Simulation summary

crystal, space group, functional, unit cell volume [Å³], number of formula units Z
VZr₂Ge₆, C222, DFT (PBEsol), 297.6, 2